a dielectric-dependent hybrid+SOC run on BiAlxSc1−xO3 (x = 0.5)/SrSnxTi1−xO3 (x = 0.75) grown on SrSn0.75Ti0.25O3(001) (remark: this method failed a lab check: barrier for electrons) finished: conduction band offset E_c(second layer) − E_c(first layer) = 0.831 eV
r2SCAN with HSE06 band edges run on 4H-SiC, hydrogen at an interstitial site, growth conditions most conducive to defect formation finished: defect formation energy at mid-gap = 2.92 eV
PBEsol run on La4GePTe2 [Cmmm] finished: electronic DOS in a window of about ±0.4 eV centered on the Fermi energy = 0.401 states/eV per atom, E − E(P2/m ordering) = 85.27 meV/atom
r2SCAN+rVV10 run on Ag3InBr2Cl6 [C2/m] finished: volume per atom = 24.3 Å³ per atom
r2SCAN+rVV10 with HSE06 band edges run on Ia-3 Sc2O3(100) on Fm-3m K2SnCl6(100) finished: valence band offset E_v(film) − E_v(substrate) = 1.38 eV, conduction band offset E_c(film) − E_c(substrate) = 3.37 eV
r2SCAN run on SrGaGe [P63/mmc] finished: enthalpy of formation = -0.64 eV/atom
r2SCAN run on MgInGaO4 [R3m] finished: volume per atom = 11.6 Å³ per atom
SOGGA11-X run on KNa2Au3SbP [R3m], -1.6% biaxial strain parallel to (0001) finished: calculated bandgap energy = 1.93 eV
r2SCAN run on SrPdGe2 [R-3m] finished: calculated bandgap energy = 0.00 eV
r2SCAN+U run on FeNbO4 [Pnc2] finished: G = 76.7 GPa, Young's modulus = 203 GPa, Poisson's ratio (μ) = 0.32, ρ = 5.38 g/cm3, bulk modulus = 190 GPa, Ranganathan–Ostoja-Starzewski anisotropy index = 0.23
r2SCAN run on Sc3CuC2 [P63/mmc] finished: mean net atomic charge of Sc from Bader analysis = 1.68 e, mean net atomic charge of Cu from Bader analysis = -0.77 e, mean net atomic charge of C from Bader analysis = -2.13 e
r2SCAN+rVV10 run on KPb2NpBr8 [P2/m] finished: absolute value of the spin moment μ_S at the Np site (SOC included) = 3.62 μB, net spin moment with SOC = 3.88 μB per formula unit
PBEsol run on AuNiAgIn [F222] finished: electronic DOS in a window of about ±0.4 eV centered on the Fermi energy = 0.520 states/eV per atom, maximum zone-centre phonon frequency ω_max of the modelled cell = 193.3 cm-1, formation energy referenced to the I-4m2 phases of AuAg2In and AuNi2In = 62.41 meV/atom
r2SCAN run on CaFeZnP [P4/nmm] finished: density of states at the Fermi level = 0.50 per eV per atom
PBEsol run on MgYCo3Cu [R3m] finished: electronic DOS in a window of about ±0.4 eV centered on the Fermi energy = 0.860 states/eV per atom, DOS spin polarization near E_F = -46.74 %, largest on-site spin moment = 1.174 μB, formation energy referenced to the F-43m phases of MgYCu4 and MgYCo4 = 15.73 meV/atom
r2SCAN run on Mg3Pt2Ga [Ibam] finished: density of states at the Fermi level = 0.40 per eV per atom
r2SCAN run on HfZr3C4 [I4/mmm] finished: frequency of the lowest Γ-point optical mode (negative values denote imaginary frequencies) = 174.8 cm-1
r2SCAN+U run on Ga2Mo4O9 [P-3] finished: volume per atom = 11.2 Å³ per atom
PET-OMat-S (machine-learned potential) run on HgRhF6 [R-3] (remark: without LO-TO splitting) finished: maximum zone-center phonon frequency (no LO-TO splitting) = 543 cm-1
r2SCAN run on Cr4Mn2Zn3C3 [C2/c] finished: saturation magnetization = 0.48 T, spin polarization of the density of states at the Fermi level = 57 %
HSE06 run on Ba2In2O5 [Ima2], interstitial H (remark: further charges may be stable) finished: (1+/1-) thermodynamic transition level above the valence band edge = 2.13 eV, (1+/1-) thermodynamic transition level below the conduction band edge = 0.05 eV
PBEsol run on RhZn2Ga [P4/mmm], at the lattice parameters of RhCu2Ga finished: electronic DOS in a window of about ±0.2 eV centered on the Fermi energy = 0.355 states/eV per atom, mean Fermi speed = 8.139 10⁵ m/s, Drude ħω_p (rms average over x, y and z) = 7.389 eV, ab-plane unscreened plasma frequency = 7.461 eV, ħω_p,c = 7.243 eV, mean ρ_0 × λ over crystal directions = 7.870 10⁻¹⁶ Ω m²
r2SCAN+U+rVV10 run on CaV2O5 [Pmmn] finished: bulk modulus B = 81 GPa
the Bethe-Salpeter equation (on r2SCAN's bands) run on ZnSeO3 [Pnma] finished: lowest singlet exciton binding energy from the Bethe–Salpeter equation = 0.639 eV, splitting between the lowest singlet and the lowest bright exciton = 102 meV, offset above S_1 of the lowest singlet exciton that is not optically dark = 102 meV, total oscillator strength of the lowest bright exciton = 0.25 per nm³, first bright exciton's oscillator strength in its most strongly absorbed polarisation = 0.8 per nm³, exciton singlet–triplet splitting = 501.5 meV